DFT results

formula  symmetry  functional  result
Cr8TaZr3  #160  HSE06  cell volume (hexagonal axes) 517.1 Å³; number of atoms in the cell 36
SrCu2F6  P-31m  r2SCAN+rVV10  cell volume 123.9 Å³; number of atoms in the cell 9
L12 Pd3Sn  -  PET-OMat-S (machine-learned potential)  cell volume (Z = 1) 65.90 Å³; volume per atom 16.48 Å³
cubic Laves phase Co2Hf  -  r2SCAN+D3  cell volume (24 atoms) 322.8 Å³
HfN2Zn  #186  r2SCAN+rVV10  cell volume (Z = 2) 95.76 Å³; volume per atom 11.97 Å³
NbSeTa  #129  rVV10  cell volume 118.4 Å³; number of formula units Z 2
AgNi2Sc4Zn  #166  r2SCAN+rVV10  cell volume (hexagonal axes) 412.7 Å³; number of formula units Z 3; volume per atom 17.19 Å³
Al2AsGa4Sb5  #5  MACE-MPA-0 (machine-learned potential)  cell volume (Z = 2) 688.4 Å³
C2NZr3  #71  r2SCAN  cell volume 152.9 Å³; number of atoms in the cell 12
α-Zr  -  r2SCAN  cell volume (2 atoms) 46.91 Å³
Ru7Al  Fmm2  LDA  cell volume (Z = 4) 420.8 Å³
Cu2FeS4Sn  #111  PBEsol  cell volume (8 atoms) 153.5 Å³
ordered Mg0.25Zn0.75Se0.5Te0.5  #156  r2SCAN+D3(BJ)+SOC  cell volume 209.7 Å³; number of atoms in the cell 8; volume per atom 26.22 Å³
Si5TiW3  #8  rev-vdW-DF2  cell volume (18 atoms) 253.5 Å³; volume per atom 14.08 Å³
brookite O2Ti  #61  MACE-MPA-0 (machine-learned potential)  cell volume (24 atoms) 265.8 Å³
Cr2Ru4BeSn  P4/mmm  MACE-MPA-0 (machine-learned potential)  cell volume 108.0 Å³; number of formula units Z 1